Calculated properties

When Mn2PdAu3 (space group Cmmm) is calculated with PBEsol, the unit cell volume is 186.4 Å³, the number of formula units Z is 2 and the volume per atom is 15.53 Å³.

When RhSn2 (space group Fm-3m) is calculated with r²SCAN, the unit cell volume (12 atoms) is 255.5 Å³.

When ordered Mg0.2Cd0.6Hg0.2O (space group Cm) is calculated with PBEsol, the unit cell volume is 253.2 Å³ and the number of atoms in the cell is 20.

When CsHS (space group P21/m) is calculated with PBEsol, the unit cell volume is 176.8 Å³, the number of formula units Z is 2 and the volume per atom is 29.47 Å³.

We ran r²SCAN on 1T-ZrS2 (space group P-3m1) and found that its unit cell volume is 72.00 Å³ and its number of atoms in the cell is 3.

We ran OFR2 on body-centered cubic V and found that its unit cell volume is 26.24 Å³ and its number of atoms in the cell is 2.

We ran r²SCAN on Rb5CuBi2 (space group R-3m) and found that its unit cell volume (hexagonal axes) is 1009 Å³ and its number of atoms in the cell is 24.

When Ga4B3N7 (space group R3m) is calculated with r²SCAN, the unit cell volume (hexagonal axes) is 378.7 Å³ and the number of formula units Z is 3.

We ran r²SCAN on BeTiN2 (space group P-3m1) and found that its unit cell volume (8 atoms) is 70.80 Å³ and its volume per atom is 8.850 Å³.

When ZnTi2GeS6 (space group I41/amd) is calculated with r2SCAN+rVV10, the unit cell volume (80 atoms) is 1563 Å³.

We ran HSE06 on Fe2Te3O12 (space group P21/c) (remark: not the ground state) and found that its unit cell volume is 1060 Å³ and its number of formula units Z is 4.

When AuIn2Sn2 (space group Fmm2) is calculated with PBEsol, the unit cell volume (Z = 4) is 478.5 Å³.

We ran r2SCAN+SOC on ZrCu2Sn (space group P63/mmc) and found that its unit cell volume (Z = 2) is 134.7 Å³.

We ran PBE+U on Ag2Hf2MnF14 (space group C2/m) and found that its unit cell volume is 578.4 Å³, its number of formula units Z is 2 and its volume per atom is 15.22 Å³.

When KBiTe2 (space group C2/c) is calculated with r²SCAN, the unit cell volume (Z = 4) is 653.6 Å³.

We ran LDA on Hf2TiSnO8 (space group P2) and found that its unit cell volume is 155.6 Å³ and its number of formula units Z is 1.